## Al3Ge [Pm-3m]
PBEsol+D3(BJ) results
formation energy per atom: 0.05 eV per atom

## SrSiF [R-3m]
r2SCAN results
m_e*: 0.30 m0

## HfTi2Ni2Pd2As4 [Pm]
r2SCAN results
intraband plasma frequency: 1.00 eV
rms Fermi velocity ⟨v_F²⟩^(1/2): 2.29 ×10⁵ m/s
ρλ: 116 ×10⁻¹⁶ Ω m²
plasma frequency along the direction where it is lowest: 0.79 eV
maximum plasma frequency: 1.12 eV
product of resistivity and electron mean free path along the most favourable axis: 87.6 ×10⁻¹⁶ Ω m²

## PtPd2Zn [Pmmm]
PBEsol results
transverse elastic wave velocity in the polycrystal: 1.938 km s⁻¹
Debye characteristic temperature from elastic data: 268.4 K

## SrAlOsO5 [C2/c]
r2SCAN shifted to the HSE06 gap results
long-wavelength index of refraction: 2.27
high-frequency dielectric constant: 5.14
index of refraction at 589 nm: 2.56
static electronic birefringence: 0.537
birefringence at a wavelength of 589 nm: 0.966
direct absorption edge (α = 1 μm⁻¹): 2.70 eV

## ScNb2B4 [Immm]
r2SCAN results
real permittivity ε′ at 633 nm: 7.4
dielectric loss factor ε″ at 633 nm wavelength: 18

## Sr6Si2NF [Fm-3m]
r2SCAN+SOC results
remark: The undoped crystal's own electrons and holes change the coefficient by 10 μV/K or more up to 10¹⁹ per cm³ at 600 K and up to 10¹⁹ at 900 K, and the second set's often at heavier doping and lower temperature too. Those values hang on the gap, and on giving electrons and holes the same relaxation time. r2SCAN usually makes a gap too narrow. HSE06 gives these bands a gap of 0.38 eV
intrinsic carrier concentration n_i at T = 300 K: 8.6e+16 per cm³
intrinsic carrier concentration n_i at T = 600 K: 2.1e+18 per cm³
intrinsic carrier concentration n_i at T = 900 K: 9.2e+18 per cm³

## K3Mn2F7 [I4/mmm]
r2SCAN+U shifted to the HSE06 gap results
direct absorption edge (α = 1 μm⁻¹): 6.53 eV
theoretical optical absorption onset relative to E_g: 1.55 eV
direct absorption edge (α = 10 μm⁻¹): 7.71 eV
direct absorption coefficient at 589 nm: 0.00 per μm
ideal solar cell efficiency for a 0.5 μm thick absorber with direct absorption only: 0.0 %